With HSE06, we obtain for CrWN₂ [Amm2] a smallest eigenvalue of the electron effective-mass tensor of 0.027 m_e, a largest eigenvalue of the electron effective-mass tensor of 4.5 m_e, a density-of-states mass of conduction electrons of 0.37 m_e, an effective density of states for electrons at T = 300 K of 5.6e+18 per cm³, an effective hole mass of 0.054 m_e and an effective mass of holes mh along the lowest-mass direction of 0.019 m_e.
With HSE06+SOC, we obtain for Ge2TeSe [Pm] a smallest eigenvalue of the electron effective-mass tensor of 0.14 m_e, a largest eigenvalue of the electron effective-mass tensor of 0.33 m_e, a density-of-states mass of conduction electrons of 0.29 m_e, an effective density of states for electrons at T = 300 K of 3.9e+18 per cm³, an effective hole mass of 0.10 m_e and an effective mass of holes mh along the lowest-mass direction of 0.081 m_e.